Computed values

## Gd2SCl4 (C2/c, no. 15)
DFT (r2SCAN) results
site-averaged Gd spin moment (incl. induced contributions): 7 Bohr magnetons

## Ag2Pb2Se3 (C2/m)
DFT (PBEsol) results
formation enthalpy: -0.27 eV per atom

## Sc2Mg3Ag2Au (P-4m2, no. 115)
DFT (r2SCAN) results
remark: metallic, and in good metals electrons carry most of the heat
ratio of bulk modulus to shear modulus: 2.16
compressional wave velocity: 4.36 km s⁻¹
transverse acoustic velocity: 2.33 km s⁻¹
average speed of sound: 2.61 km s⁻¹
characteristic Debye temperature Θ: 289 K
κ_min: 0.70 W/mK

## (1 0 0)-oriented Ba2Cu4Zn5 surface (C2/m, no. 12), film thickness 10.2 Å
rev-vdW-DF2 results
remark: doubtful: it includes the strain energy of another functional's geometry
γ_surf: 1.04 J/m^2

## SrZn2(AsO4)2 (P21/c, no. 14), As-on-Zn antisite, crystallographic site 4e at (0.43, 0.07, 0.72), synthesis conditions most favoring the defect
r2SCAN with HSE06 band edges results
remark: further charges may be stable
formation energy ΔE_f with the Fermi level at the center of the bandgap: 1.15 eV

## BaSr3Ge2 (Pmc21, no. 26)
hybrid DFT (HSE06) results
theoretical minimum direct energy gap: 0.52 eV
bandgap calculated with spin–orbit coupling (SOC): 0.52 eV

## Rb2Y2NpSe6 (C2/m, no. 12)
hybrid DFT (HSE06) results
theoretical minimum direct energy gap: 2.56 eV

## Bi16MoSb15Te47I (Cm, no. 8)
r2SCAN+rVV10 results
formation enthalpy: -0.19 eV per atom

## LuPt2Si (Pnma, no. 62)
DFT (r2SCAN) results
⟨ε_2^inter⟩ (800–2500 nm): 23

## Fe2Ga2S5 (P-3m1)
r2SCAN+rVV10 results
area-normalized exfoliation energy: 17.0 meV Å⁻²

## Na2UO4 (Cmmm)
DFT (r2SCAN) results
remark: without LO-TO splitting
ω_max(Γ): 690 cm^-1

## CeHfTi2O8 (I-4)
DFT (r2SCAN) results
E above hull: 51 meV atom⁻¹
cohesive energy E_c: 7.03 eV per atom
mass per unit volume: 6.58 g cm⁻³
formation energy E_f calculated with spin–orbit coupling (SOC): -3.492 eV per atom

## Na2ScO6Br (R-3, no. 148)
DFT (PBEsol) results
directionally averaged hole effective mass (harmonic mean): 3.387 m_e
polycrystalline shear modulus in the Voigt-Reuss-Hill approximation: 72.75 GPa
VRH Young's modulus: 183.6 GPa
C11: 241.6 GPa
C12: 80.98 GPa

## BiRuO4 (P21/c)
r2SCAN+U results
mean atomic volume: 12.7 A^3/atom

## Fe2Mo3O8 (Cmc21, no. 36)
r2SCAN+U results
hole eff. mass (a direction): 12 m_e
effective hole mass parallel to b: 15 m_e

## Ti2NiP (P21/m, no. 11)
DFT (r2SCAN) results
λ_dip (reflectance): 620 nm
R at the reflectance dip: 48 %